{"formula": "2H-MoTe2", "case": "atomically thin sheet, 1-layer-thick film", "xc": "rev-vdW-DF2", "cleaving energy [J m-2]": 0.37}
{"formula": "orthorhombic tungsten molybdenum selenide WMoSe4", "sg": "Pmmn, no. 59", "case": "atomically thin sheet, 4-layer", "xc": "PBE+D3(BJ)", "cleaving energy [J m-2]": 0.59}
{"formula": "orthorhombic C", "sg": "Fmmm, no. 69", "case": "atomically thin sheet, 1-layer-thick film", "xc": "r2SCAN+rVV10", "cleaving energy [J m-2]": 0.36}
{"formula": "monoclinic As2S8TiZn", "sg": "C2, no. 5", "case": "atomically thin sheet, 2-layer", "xc": "r2SCAN+D3(BJ)", "cleaving energy [J m-2]": 0.30}
{"formula": "trigonal ClPPbTa", "sg": "P3m1, no. 156", "case": "atomically thin sheet, 3-layer", "xc": "PBE+D3(BJ)", "cleaving energy [J m-2]": 0.37}
{"formula": "monoclinic magnesium zinc iodide MgZnI4", "sg": "P2/m, no. 10", "case": "atomically thin sheet, 2-layer", "xc": "r2SCAN+D3(BJ)", "cleaving energy [J m-2]": 0.20}
{"formula": "NbSTe", "sg": "R3m", "case": "sheet, 3 layers", "xc": "PBE+D3(BJ)", "cleaving energy [J m-2]": 0.68}
{"formula": "rhombohedral BrPW", "sg": "R3m, no. 160", "case": "atomically thin sheet, 5-layer", "xc": "PET-OMAD-S+D3(BJ) (machine-learned potential)", "cleaving energy [J m-2]": 1.06}
{"formula": "2H-S2Sn", "case": "atomically thin sheet, 1-layer-thick film", "xc": "PBE+D3(BJ)", "cleaving energy [J m-2]": 0.32}
{"formula": "beta-PbO", "sg": "Pbcm", "case": "sheet, 2 layers", "xc": "r2SCAN+D3(BJ)", "cleaving energy [J m-2]": 0.35}
{"formula": "orthorhombic tin magnesium oxide Sn3MgO4", "sg": "Amm2, no. 38", "case": "atomically thin sheet, 1-layer-thick film", "xc": "PET-OMat-S+D3(BJ) (machine-learned potential)", "cleaving energy [J m-2]": 0.42}
{"formula": "monoclinic SSe5Sn3", "sg": "Cm, no. 8", "case": "atomically thin sheet, 4-layer", "xc": "PBE+D3(BJ)", "cleaving energy [J m-2]": 0.37}